| compound | symmetry | functional | result | expt. |
|---|---|---|---|---|
| KPbPu2Br8 (potassium lead plutonium bromide) | P2/m | r2SCAN+rVV10 | J_s 0.29 T; DOS spin polarization at E_F 100 % | - |
| Sc-Mg-Al compound Sc6MgAl | P4/mmm | DFT (r2SCAN) | J_s 0.22 T; DOS spin polarization at E_F 52 % | - |
| Hf-Ni-Ga compound Hf4Ni15Ga | P4/mmm | DFT (r2SCAN) | J_s 0.012 T; DOS spin polarization at E_F -61 % | - |
| Li2La3AmSb2O12 | P1 | DFT (r2SCAN) | J_s 0.27 T | - |
| Fe-Co compound Fe7Co2 | P-3m1 | DFT (r2SCAN) | J_s 2.49 T; DOS spin polarization at E_F -23 % | - |
| Fe-Ni-Rh compound FeNiRh | Imm2 | DFT (r2SCAN) | J_s 1.54 T; DOS spin polarization at E_F -66 % | - |
| Sc-Fe-Sn compound ScFe4Sn6 | I-42m | DFT (r2SCAN) | J_s 0.48 T; DOS spin polarization at E_F 5 % | - |
| Ba2VI6 (barium vanadium iodide) | P2_1/c | r2SCAN+U+rVV10 | J_s 0.099 T | - |
| LiAmO2 (lithium americium oxide) | Pnma | DFT (r2SCAN) | J_s 1.29 T; DOS spin polarization at E_F 100 % | - |
| La3BiN | P63/mmc | r2SCAN+rVV10 | J_s 0.049 T; DOS spin polarization at E_F -36 % | - |
| LaPdCrO6 (lanthanum palladium chromium oxide) | P-31c | DFT (r2SCAN) | J_s 0.10 T | - |
| tetragonal La-4310 | - | DFT (r2SCAN) | J_s 0.049 T; DOS spin polarization at E_F 27 % | - |
| Y7Au2Se2 | Imm2 | DFT (r2SCAN) | J_s 0.11 T; DOS spin polarization at E_F 33 % | - |
| RaEuSi4N7 | P63mc | DFT (r2SCAN) | J_s 0.43 T | - |
| Li4SrYb2P4 (lithium strontium ytterbium phosphide) | Immm | DFT (r2SCAN) | J_s 0.018 T; DOS spin polarization at E_F -86 % | - |
| Ba5Cr3O12F | P6_3 | r2SCAN+U | J_s 0.095 T | - |
| ZrMn2Ni9 | P4/mmm | DFT (r2SCAN) | J_s 0.93 T; DOS spin polarization at E_F -10 % | - |
| RhTiRuSe4 (rhodium titanium ruthenium selenide) | Cm | DFT (r2SCAN) | J_s 0.033 T; DOS spin polarization at E_F 10 % | - |
| LiGaCr4Se8 | F-43m | DFT (r2SCAN) | J_s 0.47 T | - |
| CaAg3Rh4O12 (calcium silver rhodium oxide) | Im-3 | DFT (r2SCAN) | J_s 0.050 T; DOS spin polarization at E_F -73 % | - |
| Ni6GeS2 | I4mm | DFT (r2SCAN) | J_s 0.018 T; DOS spin polarization at E_F 26 % | - |
| Ti-Al compound Ti7Al | Fm-3m | DFT (r2SCAN) | J_s 0.030 T; DOS spin polarization at E_F 1 % | - |
| Ni-Pt compound NiPt | R-3m | DFT (r2SCAN) | J_s 0.50 T; DOS spin polarization at E_F -41 % | NiPt (disordered, Fm-3m): saturation moment per atom 0.25 μB (disordered, vibrating sample magnetometer) |
| Ag5MgCl12 | C2/m | r2SCAN+rVV10 | J_s 0.028 T | - |
| TlCu(CO3)(OH) | P6_3/m | r2SCAN+U+rVV10 | J_s 0.12 T | - |
| sodium gadolinium tetrafluoride | I4_1/amd | DFT (r2SCAN) | J_s 1.00 T | - |
| Fr2Cu3FeF12 (francium copper iron fluoride) | C2/m | r2SCAN+U | J_s 0.13 T; DOS spin polarization at E_F 75 % | - |
| Co3Ir | Pnma | DFT (r2SCAN) | J_s 1.52 T; DOS spin polarization at E_F -59 % | - |
| Tl3CeBi2S6 (thallium cerium bismuth sulfide) | C2/m | r2SCAN+rVV10 | J_s 0.036 T | - |
| Co-Pt-Zn compound Co2Pt3Zn | P4/mmm | DFT (r2SCAN) | J_s 0.71 T; DOS spin polarization at E_F -51 % | - |
| CsU(PO4)2 | C2/m | r2SCAN+U | J_s 0.052 T | - |
| Eu2FeN3 (europium iron nitride) | P-1 | DFT (r2SCAN) | J_s 2.21 T; DOS spin polarization at E_F 99 % | - |